CoNiCuSe₄ (Imma) by DFT (r2SCAN) → resistivity times mean free path along worst axis 33.4 ×10⁻¹⁶ Ω m², spin polarisation of current 45 %